Computed values

Ag2SiTe2Se in Cmc21 | r2SCAN | r2SCAN band gap before spin-orbit correction 0.68 eV
monoclinic cobalt monosulfide in C2/m, at 300 kelvin | r2SCAN+rVV10 | frequency below which phonons contribute 50% of κL in 100 nm grains 69 cm^-1 | frequency below which phonons contribute 90% of κL in 100 nm grains 129 cm^-1
orthorhombic beryllium silicon nitride in Pna2₁, Si vacancy | r2SCAN with HSE06 band edges | number of unpaired electrons (q = -3) 1 | number of unpaired electrons (q = -4) 0.00
AgCuAl2S4 in I-42m, +0.5% biaxial strain in the (001) plane | PBEsol | directional harmonic mean hole mass ⟨1/mh*⟩⁻¹ 0.538 m0 | strain energy per atom 0.244 meV/atom | average in-plane normal stress (+ tensile, − compressive) 0.413 GPa